Simulation summary

* Y$_3$Mg$_4$Cu$_4$ [Immm]: r²SCAN 4d orbital population per Y atom (occupied states) 2.4, centre of gravity of the occupied Y 4d states with respect to the Fermi energy -1.76 eV, 3d orbital population per Cu atom (occupied states) 9.8, centre of gravity of the occupied Cu 3d states with respect to the Fermi energy -3.21 eV
* Sr$_2$Au$_4$Zn$_3$In [P$\bar{4}$m2]: r²SCAN 5p orbital population per In atom (occupied states) 2.8, centre of gravity of the occupied In 5p states with respect to the Fermi energy -2.78 eV
* LiAg$_2$AlF$_6$ [Fm$\bar{3}$m]: r²SCAN 4d orbital population per Ag atom (occupied states) 10, centre of gravity of the occupied Ag 4d states with respect to the top of the valence band -0.41 eV, 3p orbital population per Al atom (occupied states) 0.5, centre of gravity of the occupied Al 3p states with respect to the top of the valence band -4.90 eV, 2p orbital population per F atom (occupied states) 5.7, centre of gravity of the occupied F 2p states with respect to the top of the valence band -3.67 eV
* LaCuW$_2$O$_8$ [P$\bar{1}$]: r²SCAN 5d orbital population per La atom (occupied states) 1.0, centre of gravity of the occupied La 5d states with respect to the top of the valence band -5.11 eV, 4f orbital population per La atom (occupied states) 0.2, centre of gravity of the occupied La 4f states with respect to the top of the valence band -3.96 eV, 3d orbital population per Cu atom (occupied states) 9.6, centre of gravity of the occupied Cu 3d states with respect to the top of the valence band -0.74 eV